Calculated properties

## ZnCa5O6 (No. 12)
DFT-r2SCAN results
conduction-band density-of-states effective mass: 0.43 m₀
NC (300 K): 7.1e+18 cm⁻³
energy difference between the first and second conduction bands: 1.99 eV
hole effective mass mp*: 4.4 m₀
m*_DOS,h: 11 m₀
NV (300 K): 8.9e+20 cm⁻³